| Compound | Space group | Case | experiment | Functional | Remark | Result |
|---|---|---|---|---|---|---|
| Al4Rh2O9 | P-3c1, trigonal | temperature: 300 | - | r²SCAN | - | r2SCAN BTE lattice thermal conductivity along c at 300 K 24.55 W/(m K) |
| FeCoAl2 | P4/mmm | - | - | r²SCAN + spin-orbit coupling | - | anisotropy field B_a 7.9 T; magnetic hardness parameter κ 4.39; theoretical maximum energy product 8 kJ/m³; spin magnetization 0.21 T |
| CuAg2Zn8 | C2/m, monoclinic | - | - | r²SCAN | - | V_zz(Cu) -0.62 ×10²¹ V/m²; EFG asymmetry (Cu) 0.37; absolute value of the nuclear quadrupole coupling constant of copper 3.27 MHz; highest-frequency Cu NQR line 1.67 MHz; V_zz(Ag) -1.29 ×10²¹ V/m²; EFG asymmetry (Ag) 0.95 |
| ScCoAl | Amm2, orthorhombic | - | - | r²SCAN | - | mean Bader atomic volume of scandium 11.5 Å^3; mean Bader atomic volume of cobalt 19.6 Å^3; mean Bader atomic volume of aluminum 15.6 Å^3 |
| zincblende gallium arsenide | F-43m, cubic | defect pair of In substituting for Ga and Li at an interstitial site (In_Ga–Li_i) | - | r²SCAN | - | complex binding energy (In_Ga^{0} + Li_i^{+1} -> (In_Ga–Li_i)^{+1}, positive if bound) 0.02 eV |
| GeBiSbSe4 | - | sheet | - | SCAN+rVV10 | doubtful | IP 5.8 eV |
| PuPt | Cmcm, orthorhombic | neutral Pu vacancy (VPu), 24-atom cell | - | GGA-PBEsol | - | average displacement of first-nearest-neighbor atoms away from the defect site 0.049 Å; maximum host-atom displacement Δr_max 0.135 Å |
| tin(II) telluride | Pm-3m, cubic | (210) surface | - | r²SCAN+rVV10 | perhaps lowered by a distortion | E_surf 0.2 J/m2 |
| La6N2O2SeS3 | Cm, monoclinic | - | - | HSE | - | computed bandgap energy 2.9 eV |
| F-43m CdTe(100) on P-4m2 HgCdTe2(001) [zincblende (100)] | - | - | - | r²SCAN+rVV10 | - | W_sep 0.68 J/m2; shortest film–substrate distance 2.82 Å; interfacial dipole shift 0.00 eV |
| C19H24Cl2N2O9 | P1, triclinic | - | - | r²SCAN+rVV10 | - | single-crystal elastic constant C11 16.5 GPa; single-crystal elastic constant C12 12.7 GPa; single-crystal elastic constant C13 9.5 GPa; single-crystal elastic constant C22 21.3 GPa; single-crystal elastic constant C23 12.2 GPa; single-crystal elastic constant C33 24.6 GPa |
| AgMn2Se4 | Fd-3m, cubic | - | - | r²SCAN | - | heat of formation -0.6 eV atom⁻¹ |
| Sr2Ag3Ge | Pmm2, orthorhombic | - | - | r²SCAN | - | single-crystal elastic constant C11 42.7 GPa; single-crystal elastic constant C12 27.5 GPa; single-crystal elastic constant C13 33.9 GPa; single-crystal elastic constant C22 106 GPa; single-crystal elastic constant C23 39.1 GPa; single-crystal elastic constant C33 93.8 GPa |
| dititanium carbide | Cmcm, orthorhombic | - | - | MACE-MPA-0 (machine-learned potential) | - | atomic volume 13 A^3/atom |
| chalcopyrite BeSnP2 | - | - | - | HSE | - | computed direct band gap 1.76 eV; computed band gap with SOC 1.60 eV; computed direct band gap with SOC 1.72 eV |
| Hg2MgSeTe2 | Imm2 | at 3 GPa | - | OFR2 | - | atomic volume 30 A^3/atom |
| Mg5IrPt4 | P4/mmm, tetragonal | - | - | r²SCAN | - | mean net atomic charge of Mg from Bader analysis 1.63 e; mean net atomic charge of Ir from Bader analysis -1.73 e; mean net atomic charge of Pt from Bader analysis -1.60 e |
| NaFeGe2O6 | C2/c | at 300 K | - | r²SCAN+U | - | lattice contribution to the thermal conductivity along a within one grain of size 100 nm 2.3 W/(m K); lattice contribution to the thermal conductivity along b within one grain of size 100 nm 2.5 W/(m K); intragrain lattice thermal conductivity along c for a grain size of 100 nm 3.7 W/(m K) |
| B-tantala | - | Mo substituting for Ta (MoTa) | - | r²SCAN with HSE06 band edges | - | number of singly occupied orbitals in the +1 charge state 0.00; number of singly occupied orbitals in the 0 charge state 1; number of singly occupied orbitals in the -1 charge state 2; number of singly occupied orbitals in the -2 charge state 3; number of singly occupied orbitals in the -3 charge state 2 |
| Ba2GaF8 | P-1, triclinic | - | - | r²SCAN | has imaginary modes; without LO-TO splitting | highest Γ-point phonon frequency 529 cm^-1 |
| film of Ba2ZnO3(001) on tetragonal BaTiO3(100) | - | - | - | r²SCAN+rVV10 | - | W_sep 2.44 J/m2; shortest film–substrate distance 1.82 Å; interfacial dipole shift -2.80 eV |
| Zr4Pt2O | I4/mmm, tetragonal | - | - | r²SCAN | - | V_zz(O) 3.07 ×10²¹ V/m²; EFG asymmetry (O) 0.00; absolute value of the nuclear quadrupole coupling constant of oxygen 1.90 MHz; highest-frequency O NQR line 0.571 MHz |
| strontium stannate | Imma, orthorhombic | +3.6% uniaxial strain along [010] | SrSnO3 (Pnma): optical gap = 3.88 eV (298 K, direct allowed, undoped sample, UV-visible absorption) | HSE | - | computed bandgap energy 3.3 eV |
| CaRhAl5 | P4/mmm, tetragonal | Cd substituting for Al (CdAl) (12-fold site), 1 in 20 | - | r²SCAN | - | unit cell dimension a 4.305 Å; cell length c 6.907 Å; mean distance between the dopant and its 12 nearest neighbours 3.058 Å; volume change per atom 0.973 % |